First-principles data

Formula  Symmetry  System  Theory  Remark  Median mean free path of heat carriers [nm]  Median speed of heat-carrying phonons [km/s]  Median phonon lifetime (heat-carrying modes) [ps]
lithiowodginite (LiTa3O8)  -  temperature: 300 K  r2SCAN  -  22  2.4  8.3
RbTbS2  #166  temperature: 300 K  r2SCAN+rVV10  -  27  2.0  13
Ti5Te4  I4/m  at 300 K  r2SCAN  These force constants put the top of the spectrum at 262 cm⁻¹, where frozen waves give 276, so the fit is doubtful  30  2.2  13
Ru2HfSi  #225  temperature: 600 K  r2SCAN  -  12  2.4  4.9
Ba3MgRh2O9  #194  temperature: 600 K  r2SCAN  -  14  2.6  4.9
SmBi2O4I  #123  temperature: 600 K  r2SCAN  -  7.2  2.0  4.4
ZnIr2Se4  #227  temperature: 600 K  r2SCAN  -  81  2.2  33
PtTiO4  #109  temperature: 600 K  r2SCAN  -  25  3.4  6.3